{"compound": "pyrochlore La2Sn2O7", "system": "Sr atom occupying a La lattice site, 1 in 8", "experimental value": "undoped La2Sn2O7 (pyrochlore, Fd-3m): band gap 4.5 eV", "method": "DFT-HSE06", "remark": "doubtful: the cell isn't fully relaxed", "theoretical widest gap near the Fermi level [eV]": 4.250, "theoretical gap between filled and empty levels [eV]": 0.000, "net spin moment of the cell [μB]": 1, "largest spin moment on one atom [μB]": 0.125}
{"compound": "V2RuSi6", "space_group": "Fddd, No. 70", "method": "DFT-r2SCAN", "formation energy [eV/atom]": -0.45}
{"compound": "Mg8IrAu2", "space_group": "C2/m, No. 12", "method": "DFT-r2SCAN", "states at the Fermi level per eV per atom of its element (Ir 5d)": 0.45, "states at the Fermi level per eV per atom of its element (Au 5d)": 0.035}
{"compound": "CdHg2Zn2S5", "space_group": "Imm2, No. 44", "method": "DFT-PBEsol", "transverse speed of sound in a polycrystal [km/s]": 1.918, "elastic Debye temperature [K]": 227.2}
{"compound": "Pr3Si2O7Cl3", "space_group": "P21", "method": "DFT-r2SCAN", "remark": "signs depend on the cell's orientation", "Pockels coefficient (r61) [pm/V]": 0.31, "Pockels coefficient (r12) [pm/V]": 0.15}
{"compound": "RbMgCoCl5", "space_group": "C2/c, No. 15", "method": "r2SCAN+U+rVV10", "nearest neighbours (Co–Cl) [Å]": 2.28, "nearest neighbours (Mg–Cl) [Å]": 2.39, "nearest neighbours (Rb–Cl) [Å]": 3.17}
{"compound": "Hf3O3N2", "space_group": "Cmcm, No. 63", "system": "(100) slab, top layer Hf3O3N2, then Hf3O3N2, from the bulk band edges", "method": "DFT-HSE06", "surface electron affinity [eV]": 1.41}
{"compound": "BiScIn2S6", "space_group": "P2_1/m, No. 11", "method": "r2SCAN shifted to the HSE06 gap + SOC", "theoretical onset above band gap [eV]": 0.19, "onset of direct absorption at 10 per μm [eV]": 2.69, "direct absorption at 589 nm [per μm]": 0.00, "efficiency of an ideal solar cell 0.5 μm thick by direct absorption [%]": 13.1}
{"compound": "FeCo3", "space_group": "Pm-3m, No. 221", "method": "DFT-r2SCAN", "colour CIELAB (L*)": 84, "colour CIELAB (a*)": -1, "colour CIELAB (b*)": 7, "colour CIELAB (C*)": 7}
{"compound": "Cd2ScBiO6", "space_group": "R3", "method": "PBE0+SOC", "lowest optical phonon at the zone centre (negative if imaginary) [cm⁻¹]": 91.55}
{"compound": "Am4O4S3", "space_group": "Amm2", "method": "DFT-r2SCAN", "magnetisation [T]": 1.40, "spin polarisation at Fermi level [%]": 100}
{"compound": "ScZr5Ir6", "space_group": "C2/m, No. 12", "system": "iridium-193 Mössbauer spectra", "method": "DFT-r2SCAN", "mean isomer shift against Ir metal [mm/s]": 1.35}
{"compound": "K2Au2HfTe4", "space_group": "C222, No. 21", "method": "LAK", "remark": "doubtful", "mean electron effective mass [m_e]": 0.37}
{"compound": "CuAu-I-type MnPt", "system": "single copper impurity atom", "method": "DFT-r2SCAN", "remark": "it replaces Mn; with a chemical potential of -1.23 eV for the replaced atom", "heat of solution from its element [eV]": -0.43}
{"compound": "Sr2FeScO5", "space_group": "Cmc2_1, No. 36", "system": "at 600 K", "method": "r2SCAN+U", "frequency below which heat is carried (50%) [cm-1]": 67, "frequency below which heat is carried (90%) [cm-1]": 259}
{"compound": "Mg2TiGeO6", "space_group": "C2/m", "method": "PBE0", "theoretical band gap [eV]": 4.67}
{"compound": "Hf2RuPdSb2", "space_group": "I-42d", "method": "DFT-r2SCAN", "hole mass (in the ab plane) [m_e]": 0.55, "hole mass (along c) [m_e]": 0.53}
{"compound": "Sc2Co3Ir", "space_group": "P6_3/mmc, No. 194", "method": "r2SCAN + SOC", "orbital moments (spins along c, Co) [μB]": 0.074, "orbital moments (spins along a, Sc) [μB]": -0.005, "orbital moments (spins along a, Co) [μB]": 0.061}
{"compound": "W2VSnS8", "space_group": "P3m1", "method": "PBEsol+DMFT", "largest lasting moment of a d shell in the paramagnet [μB]": 0.666, "largest instantaneous moment of a d shell [μB]": 1.887, "mass enhancement of the quasiparticles": 1.426}
{"compound": "ordered W0.5Mo0.5O3", "space_group": "R3m, No. 160", "method": "DFT-r2SCAN", "nearest neighbours (Mo–O) [Å]": 1.77, "nearest neighbours (W–O) [Å]": 1.78}
{"compound": "C6H4CdN4S2", "space_group": "P2_1/m, No. 11", "system": "n-type conduction", "method": "HSE06 + SOC", "Seebeck coefficient at 600 K (doping 1e+18 per cm³) [μV/K]": -754, "Seebeck coefficient at 600 K (doping 1e+19 per cm³) [μV/K]": -555, "Seebeck coefficient at 600 K (doping 1e+20 per cm³) [μV/K]": -357, "Seebeck coefficient at 600 K (doping 1e+21 per cm³) [μV/K]": -155}
{"compound": "Ti8O15", "space_group": "P-1", "method": "r2SCAN+U and HSE06", "highest polar longitudinal frequency [cm-1]": 842}
{"compound": "AgBi5Te2", "space_group": "R3m, No. 160", "method": "r2SCAN+rVV10", "theoretical least direct gap [eV]": 0.19, "theoretical band gap with spin-orbit coupling [eV]": 0.00}
{"compound": "NaHgSe", "space_group": "C2/m, No. 12", "method": "DFT-r2SCAN", "mean electron effective mass [m_e]": 0.36}
{"compound": "SeS", "space_group": "C2, No. 5", "method": "r2SCAN+rVV10 and r2SCAN", "elastic constant (C11) [GPa]": 34.9, "elastic constant (C12) [GPa]": 2.4, "elastic constant (C13) [GPa]": -1.0, "elastic constant (C22) [GPa]": 18.5, "elastic constant (C23) [GPa]": 16.3, "elastic constant (C33) [GPa]": 26.8}
{"compound": "tetragonal HgI2(001) deposited on orthorhombic Cs2P3(001), fit 2", "method": "r2SCAN+rVV10", "work of separation [J/m²]": 0.447, "shortest distance across [Å]": 3.44, "interface dipole [eV]": 4.37}
{"compound": "Sr3VO6", "space_group": "Cmc2_1, No. 36", "method": "DFT-r2SCAN", "net magnetic moment [μB/atom]": 0.00}
{"compound": "Au3NbSe3Te", "space_group": "R3m, No. 160", "method": "PET-OMAD-S (machine-learned potential)", "shear modulus (Hill average) [GPa]": 13.10, "Young's modulus (Hill average) [GPa]": 34.18, "elastic constant C11 [GPa]": 44.64, "elastic constant C12 [GPa]": 21.71, "elastic constant C13 [GPa]": 21.42, "elastic constant C33 [GPa]": 44.44}
{"compound": "β-GeS2", "system": "As atom occupying a Ge lattice site, site 4e at 0.34 0.5 0.7", "method": "DFT-HSE06", "transition level above valence band (+1/0) [eV]": 1.82, "transition level below conduction band (+1/0) [eV]": 1.65, "transition level above valence band (0/-1) [eV]": 2.28, "transition level below conduction band (0/-1) [eV]": 1.19}
{"compound": "CsWCl6", "space_group": "R-3", "method": "r2SCAN+U+rVV10 shifted to the HSE06 gap", "refractive index at long wavelengths": 2.09, "electronic permittivity": 4.37, "refractive index at 589 nm": 2.41, "birefringence at long wavelengths": 0.011, "birefringence at 589 nm": 0.115, "onset of direct absorption at 1 per μm [eV]": 2.06}
{"compound": "In(101) on a Ti-terminated CaTiO3(010) (orthorhombic perovskite type) substrate", "method": "r2SCAN+rVV10 with HSE06 band edges", "electron barrier [eV]": 0.308}
{"compound": "AgSb2S4", "space_group": "C2/c, No. 15", "method": "DFT-r2SCAN", "field gradient Vzz (Ag) [×10²¹ V/m²]": -1.12, "field gradient's asymmetry (Ag)": 0.66}